Task: estimate the r2SCAN+U result for BaMn₃(BO₃)₄ (R32).
Answer: formation enthalpy -2.4 eV/atom

Task: estimate the DFT (r2SCAN) result for Sr₄Pd₂Au (R3̄m) (50% unlike-species pairs, R3̄m ordering).
Answer: formation enthalpy -0.6 eV/atom

Q: What does DFT-PBEsol give for CGe₈Si₃ (P3m1)?
A: The formation enthalpy is 0.3 eV/atom.

Q: What does r2SCAN+U give for Tl₃FeF₆ (P2₁/c)?
A: The formation enthalpy is -2.2 eV/atom.